{"compound": "sodium monoxide", "space_group": "Fm-3m, cubic", "method": "DFT (r2SCAN)", "unit-cell volume (12 atoms) [Å³]": 166.2}
{"compound": "Pb2CGe", "space_group": "R3m, rhombohedral", "method": "DFT-PBEsol", "conventional cell volume (hexagonal axes, Z = 3) [Å³]": 295.1}
{"compound": "Hf2O3Se", "space_group": "P21, monoclinic", "method": "r2SCAN+rVV10", "unit cell volume [Å³]": 176.3, "number of atoms in the cell": 12}
{"compound": "ZrHf2NbN4", "space_group": "P4/mmm", "method": "DFT (r2SCAN)", "unit-cell volume [Å³]": 92.12, "number of atoms in the cell": 8}
{"compound": "MnLi5OF5", "space_group": "P-6m2, hexagonal", "method": "r2SCAN+U", "unit cell volume [Å³]": 123.7, "number of formula units Z": 1}
{"compound": "AlScBr5Cl", "space_group": "P1, triclinic", "method": "DFT-PBE", "conventional cell volume (8 atoms) [Å³]": 218.7, "volume per atom [Å³]": 27.34}
{"compound": "MnAsTe3", "space_group": "C2/m, monoclinic", "method": "rev-vdW-DF2", "conventional cell volume [Å³]": 545.1, "number of formula units Z": 4}
{"compound": "2H-metallic silver", "method": "DFT (LDA)", "unit cell volume (2 atoms) [Å³]": 32.64}
{"compound": "C17H8AgF3N2O3S", "space_group": "P-1, triclinic", "method": "r2SCAN+rVV10", "volume of the unit cell [Å³]": 814.8, "number of atoms in the cell": 70}
{"compound": "NbV2SiC4", "space_group": "P3m1", "method": "hybrid DFT (HSE06)", "volume of the conventional unit cell [Å³]": 92.63, "number of formula units Z": 1}
{"compound": "gadolinium monoarsenide", "space_group": "Fm-3m, cubic", "method": "revPBE+D3", "volume of the conventional unit cell (8 atoms) [Å³]": 193.2}
{"compound": "NbTaLi2O6", "space_group": "R3, rhombohedral", "method": "DFT-PBEsol", "cell volume (hexagonal axes) [Å³]": 314.8, "number of atoms in the cell": 30}
{"compound": "AlCd2AsS2", "space_group": "Pmn21, orthorhombic", "method": "r2SCAN+rVV10", "unit-cell volume [Å³]": 288.4, "number of atoms in the cell": 12, "volume per atom [Å³]": 24.03}
{"compound": "RuAuSn4", "space_group": "P4/mmm", "method": "DFT-PBEsol", "cell volume (Z = 1) [Å³]": 134.9, "volume per atom [Å³]": 22.48}
{"compound": "PtSnO4", "space_group": "P2/m, monoclinic", "method": "PET-OMAD-S (machine-learned potential)", "conventional cell volume (6 atoms) [Å³]": 68.91, "volume per atom [Å³]": 11.48}
{"compound": "GaZnAsS", "space_group": "R3m, rhombohedral", "method": "r2SCAN+rVV10", "unit cell volume (hexagonal axes) [Å³]": 252.4, "number of formula units Z": 3}
{"compound": "ScLiRb2H6", "space_group": "Fm-3m, cubic", "method": "MACE-MPA-0 (machine-learned potential)", "cell volume [Å³]": 602.5, "number of atoms in the cell": 40}
{"compound": "thortveitite-type YPS", "method": "PET-OMAD-S (machine-learned potential)", "cell volume V (22 atoms) [Å³]": 285.0}
{"compound": "ZrAu3S4", "space_group": "P-43m", "method": "DFT (r2SCAN)", "remark": "doubtful", "volume of the conventional unit cell (8 atoms) [Å³]": 210.3}
{"compound": "Nb3Li2O3", "space_group": "R-3m, rhombohedral", "method": "DFT (r2SCAN)", "unit cell volume (hexagonal axes) [Å³]": 538.6, "number of atoms in the cell": 48, "volume per atom [Å³]": 11.22}
{"compound": "In2Sc2YN5", "space_group": "Immm, orthorhombic", "method": "DFT-PBE", "unit-cell volume [Å³]": 256.0, "number of formula units Z": 2}
{"compound": "Ga3Ce3Ge2O10S3", "space_group": "P-62c, hexagonal", "method": "r2SCAN+D4", "unit-cell volume [Å³]": 650.6, "number of atoms in the cell": 42}
{"compound": "hexagonal cadmium(II) telluride", "method": "vdW-DF3-opt2", "volume of the conventional unit cell (Z = 2) [Å³]": 141.4, "volume per atom [Å³]": 35.34}
{"compound": "WHfCSi", "space_group": "R3m, rhombohedral", "method": "MACE-MPA-0 (machine-learned potential)", "conventional cell volume (hexagonal axes, 12 atoms) [Å³]": 168.5, "volume per atom [Å³]": 14.04}